Simulation summary

GaInNAs in Pmn2_1 by r2SCAN => unit cell volume 149.9 Å³, number of formula units Z 2
W2CrMn in Fm-3m by SCAN => unit cell volume 212.2 Å³, number of formula units Z 4
In3PAsSb in Imm2 by LDA => unit cell volume (Z = 2) 340.1 Å³
WO3 in P4/nmm by PBE => unit cell volume 114.7 Å³, number of formula units Z 2
Ru2SiP in P4/mmm by PET-MAD-S 1.6 (machine-learned potential) => unit cell volume 49.45 Å³, number of formula units Z 1
fcc cobalt by PBEsol => unit cell volume 41.56 Å³, number of atoms in the cell 4
Au3In in Pmmn by r2SCAN => unit cell volume 147.2 Å³, number of formula units Z 2, volume per atom 18.40 Å³
AgCo2Sn4 in R-3m by PBEsol => unit cell volume (hexagonal axes) 400.6 Å³, number of atoms in the cell 21
YPt2Cu in P4/mmm by AM05 => unit cell volume (Z = 1) 64.58 Å³, volume per atom 16.15 Å³
Pb2AlNbO6 in Fm-3m by MS-B86bl => unit cell volume (Z = 4) 490.7 Å³
FeW3B4 in Pc by PBEsol => unit cell volume (Z = 2) 156.6 Å³
Ga4PAsSb2 in Pmm2 by LDA => unit cell volume 193.4 Å³, number of atoms in the cell 8
Sc (scandium) in Im-3m by rVV10 => unit cell volume 48.84 Å³, number of atoms in the cell 2
Ca2MgZnBi4 in I-4m2 by r²SCAN+rVV10 => unit cell volume 451.8 Å³, number of formula units Z 2
Ag3Hg2In3Te8 in P-4 by SevenNet-l3i5 (machine-learned potential) => unit cell volume (Z = 1) 570.7 Å³
ZrNb3C4 in Pm-3m by LDA => unit cell volume 89.64 Å³, number of atoms in the cell 8
CaAl2Te4 in I422 by PET-OMat-S (machine-learned potential) => unit cell volume (Z = 2) 452.0 Å³
GeSi2 in P3m1 by PET-OMAD-S (machine-learned potential) => unit cell volume 249.5 Å³, number of atoms in the cell 12, volume per atom 20.79 Å³
c-boron nitride by r2SCAN => unit cell volume (8 atoms) 47.17 Å³
CdMgPF in P-6m2 by LDA => unit cell volume 78.41 Å³, number of atoms in the cell 4, volume per atom 19.60 Å³
HfNi4 in I4/m by PBEsol => unit cell volume 121.5 Å³, number of atoms in the cell 10
In2Ga3N5 in I-4m2 by TM => unit cell volume 260.4 Å³, number of formula units Z 2, volume per atom 13.02 Å³
CsNO2 (cesium nitrite) in Imm2 by r2SCAN => unit cell volume (Z = 2) 203.1 Å³
K2ThSnS4 in P2/m by PET-MAD-S 1.6+D3(BJ) (machine-learned potential) => unit cell volume (8 atoms) 219.5 Å³